Computed values

Within DFT-r2SCAN, the ZrPt5Si(111) surface (P4/mmm) is found to have a specific surface energy of 2.0 J/m^2.

Within DFT-HSE06, CrFe2Ru (P4/mmm) is found to have a computed bandgap energy of 0.0 eV.